r2SCAN, against HSE06's band edges run on wolframite-type TaScO4 (P2/c), antimony substituting for oxygen (SbO) finished: peak of the defect's emission = 3.41 eV, defect's classical barrier to capture = 3.51 eV